DFT results

r²SCAN+D4 predicts that S1 Si1 Te1 (space group #2) has a unit cell volume of 356.0 Å³ and a number of atoms in the cell of 12. PET-OMAD-S (machine-learned potential) predicts that RbAlSe2 (space group I4/mcm) has a unit-cell volume (Z = 4) of 434.8 Å³ and a volume per atom of 27.17 Å³.